First-principles data

Mn3Ga in P63/mmc, at 2 GPa by PBEsol (remark: not the ground state) => ΔV/V -0.918 %
rhombohedral HfSTe in R-3m, #166, under an applied pressure of 8 GPa by r2SCAN+rVV10 => ΔV/V -14.48 %
monoclinic C₁₃H₁₁Br₂N₂Sb in Cm, #8, under an applied pressure of 8 GPa by r2SCAN (remark: doubtful: two programs disagree under PBEsol) => ΔV/V -28.60 %
trigonal MgZn₅O₆ in P-3m1, #164, under an applied pressure of 6 GPa by r2SCAN => ΔV/V -2.945 %
tetragonal AgCd₂AlTe₄ in I-42m, #121, under an applied pressure of 4.5 GPa by r2SCAN => ΔV/V -8.149 %
trigonal Ho₂CN₂O₂ in P-3m1, #164, under an applied pressure of 20 GPa by PBEsol => ΔV/V -11.42 %
tetragonal indium(II) oxide (InO) in I4/mmm, #139, under an applied pressure of 4 GPa by r2SCAN => ΔV/V -3.725 %
L10 iron platinum, under an applied pressure of 8 GPa by PBEsol => ΔV/V -3.090 %
rhombohedral PbZn₄Te₅ in R-3m, #166, under an applied pressure of 1 GPa by r2SCAN => ΔV/V -1.695 %